Simulation summary

Task: estimate the HSE06+BSE result for Li3H3I2ClBr3 (Cm, #8) (+1% biaxial strain parallel to (001)).
Answer: binding energy of the lowest direct exciton 1.494 eV, energy of the lowest bright exciton 4.027 eV and refractive index at 589 nm with excitons 1.932

Task: estimate the r2SCAN+U shifted to the HSE06 gap result for monoclinic Li2Mn(SO4)2.
Answer: refractive index at long wavelengths 1.58, electronic permittivity 2.49, refractive index at 589 nm 1.59, birefringence at long wavelengths 0.010, birefringence at 589 nm 0.010 and Abbe number 75

Task: estimate the r2SCAN result for W2MoS6 (P3m1).
Answer: refractive indices for light polarised (across c) 3.646 and refractive indices for light polarised (along c) 2.208

Q: What does r2SCAN give for Ti3Ag2In3 (Immm, #71)?
A: The field gradient Vzz (Ag) is 0.67 ×10²¹ V/m² and the field gradient's asymmetry (Ag) is 0.29.

Q: What does RPBE give for the (110) surface of Heusler Ru2TiSn (Fm-3m, #225)?
A: The adsorption energy of C by RPBE is 1.33 eV, the adsorption energy of O by RPBE is -0.83 eV and the adsorption energy of C less that of O by RPBE is 2.16 eV.

Q: What does r2SCAN give for NiRhGe2 (Pmn21)?
A: The formation energy is -0.41 eV/atom.

Q: What does r2SCAN give for MnGa (I41/amd)?
A: The resistivity times mean free path along worst axis is 25.6 ×10⁻¹⁶ Ω m² and the spin polarisation of current is 63 %.

Task: estimate the r2SCAN result for La2Ag4Zn3Ga (P-4m2, #115).
Answer: interband ε2 (3 eV) 5.4 and interband ε2 (5 eV) 6.3

Q: What does HSE06 give for Na2MnSnSe4 (I-4, #82) (uniaxial strain ∥ [001]: +1.2%)?
A: The magnetic moment is 0.00 μB/atom.

Q: What does r2SCAN+U give for BiFeF6 (R-3, #148)?
A: The Neel temperature is 14 K, the mean field temperature is 18 K, the Curie Weiss temperature is -27 K, the magnon bandwidth is 2.3 meV, the fastest magnon speed is 1.6 km/s and the slowest magnon speed is 1.2 km/s.

Q: What does HSE06 give for Sc on Hf's site next to Ti on Hf's site in HfO2 (Pca21) (remark: some electrons of Sc_Hf–Ti_Hf(-6) may be the host's own; Sc_Hf–Ti_Hf(-6) may not be converged)?
A: The metastable transition level above valence band (-5/-6) is 5.77 eV and the metastable transition level below conduction band (-5/-6) is 0.32 eV.

Task: estimate the r2SCAN result for Y2HfNbN4 (P2/m, #10).
Answer: shear modulus 157 GPa, Young's modulus 385 GPa, Poisson ratio 0.22, density 8.34 g/cm³, hydrostatic bulk modulus 230 GPa and universal anisotropy index 0.14

Q: What does r2SCAN give for Ba3Ag2In9 (Immm)?
A: The width of hyperbolic range is 0.00 eV and the mean interband ε2 from 800 to 2500 nm is 42.

Task: estimate the r2SCAN result for ZrRu4Zn2Ge (P4/mmm).
Answer: wavelength (dip in reflectance) 580 nm and reflectance (dip in reflectance) 41 %

Task: estimate the r2SCAN result for Nb2Ga3Al4 (C2/m, #12).
Answer: mean Bader basin volume (Nb) 18.1 Å³, mean Bader basin volume (Ga) 17.4 Å³ and mean Bader basin volume (Al) 13.9 Å³

Q: What does r2SCAN give for WCo2RuP4 (P-6m2)?
A: The width of hyperbolic range is 0.00 eV and the mean interband ε2 from 800 to 2500 nm is 34.

Q: What does r2SCAN+rVV10 give for Sn2TeO6 (C2/c, #15) (treated as non-magnetic)?
A: The density is 6.99 g/cm³ and the cohesive energy is 4.54 eV/atom.

Q: What does r2SCAN+rVV10 give for amorphous As26Se43S31 (remark: a learned potential made the glass; its conductivities tend to be high)?
A: The Cahill-Pohl minimum thermal conductivity at 300 K is 0.27 W/(m K), the Cahill-Pohl minimum thermal conductivity at high temperature is 0.27 W/(m K), the longitudinal speed of sound is 2.23 km/s and the transverse speed of sound is 1.18 km/s.

Q: What does HSE06 + SOC give for electron carriers in BaCdSbF (P4/nmm, #129)?
A: The Seebeck coefficient at 300 K (doping 1e+18 per cm³) is -360 μV/K, the Seebeck coefficient at 300 K (doping 1e+19 per cm³) is -177 μV/K and the Seebeck coefficient at 300 K (doping 1e+20 per cm³) is -44 μV/K.

Q: What does r2SCAN give for Rh2Pt3Sn (Fddd, #70)?
A: The volume is 15.5 Å³/atom.

Task: estimate the r2SCAN + SOC result for ordered NaIn0.5Al0.5F3 (R3, #146).
Answer: valence spin splitting 3 meV, conduction spin splitting 0.00 meV and conduction spin splitting coefficient α 0.07 eV Å

Q: What does r2SCAN with HSE06 band edges give for Li on Zn's site in RbZn4(BO3)3 (P2/c) (site 4g at 0.49 0.15 0.12) (remark: further charges may be stable)?
A: The unpaired electrons (charge 0) is 1 and the unpaired electrons (charge -1) is 0.00.

Task: estimate the r2SCAN with HSE06 band edges result for a Pm-on-Sr substitution (PmSr) in SrMgP3O2N5 (P21/c, #14).
Answer: zero phonon line (hole capture at charge 0) 4.35 eV, relaxation energy (hole capture at charge 0) 0.97 eV, mean phonon energy (hole capture at charge 0) 65 meV, classical barrier to nonradiative capture (hole capture at charge 0) 2.97 eV, emission peak if radiative (hole capture at charge 0) 3.39 eV and emission width at 300 K (hole capture at charge 0) 0.64 eV

Task: estimate the r2SCAN+rVV10 shifted to the HSE06 gap result for C16H14N4O (P21, #4).
Answer: refractive index at 589 nm (along b) 1.72, refractive index at 589 nm (at 30° from c) 1.76 and refractive index at 589 nm (at 36° from a) 1.88

Q: What does r2SCAN+rVV10 give for TiN(001) on a RhSi(001) substrate?
A: The work of separation is 1.76 J/m², the work of adhesion (at most twice the metal's surface energy) is 1.76 J/m², the contact angle is 91 degrees and the spacing is 2.11 Å.

Q: What does r2SCAN give for FeTa3S6 (P6322)?
A: The magnetic moment is 0.00 μB/atom.

Q: What does HSE06 give for the (130) surface of SrCaMgSbP (Cmc21, #36) (Ca-terminated, with Mg beneath, from the bulk band edges)?
A: The surface ionization energy is 3.50 eV.

Task: estimate the r2SCAN result for Cu4AgGa (Cmmm).
Answer: density 9.206 g/cm³, mean distance to the nearest neighbour 2.516 Å, lattice constant a 4.265 Å, lattice constant b 8.661 Å, lattice constant c 4.216 Å and mean distance from the Cu site to its 14 nearest neighbours 2.730 Å

Q: What does EAM (force field) give for hcp Ag (P63/mmc) (-2% biaxial strain in the (11-20) plane)?
A: The lowest optical phonon at the zone centre (negative if imaginary) is 79.94 cm⁻¹.

Task: estimate the HSE06 result for the Ga-H pair (Ga_{Ge}–H_{i}) in argutite (GeO2) (remark: shallow levels aren't counted).
Answer: only stable charge 0 e

Task: estimate the HSE06 result for an Y-on-La substitution (YLa) in a-O63.64La18.18Hf18.18 (remark: this method missed its lab check; a learned potential made the glass; only 3 of 6 sites gave a value).
Answer: standard deviation over sites of the vertical level above valence band (charge +1 to 0) 0.16 eV

Task: estimate the r2SCAN with HSE06 band edges result for an O-on-N substitution (O_{N}) in Ca3VN3 (Cmcm, #63) (8g site at (0.19, 0.62, 0.25)) (remark: further charges may be stable).
Answer: emission width at 300 K (hole capture at charge 0) 0.46 eV